Task: estimate the r2SCAN result for Sn7Cu2Ca6 (C2/m).
Answer: total magnetization 0.00 μB per formula unit

Q: What does r²SCAN+rVV10 give for Al2O5C (C2/c)?
A: The net moment per formula unit is 0.00 μB.

Task: estimate the HISS result for Ni7Pt5 (C2/m).
Answer: total magnetic moment 8.90 μB per formula unit

Task: estimate the r2SCAN result for OsCr7N16 (Pm).
Answer: total magnetic moment per formula unit 0.41 μB

Q: What does MS-PBEl give for Er2O2Se (P-3m1) (remark: other calculations of this phase find no net moment)?
A: The total spin moment is 5.99 μB per formula unit.

Task: estimate the PBE0 result for La2BaF8 (C2/m).
Answer: total magnetization per formula unit 0.00 μ_B

Task: estimate the PBEsol result for CoGaF6 (R-3) (remark: another spin order may be lower).
Answer: magnetic moment per formula unit 4.0 μB

Q: What does r2SCAN give for Cr5B (I-4m2)?
A: The net magnetic moment is 0.00 μB/formula unit.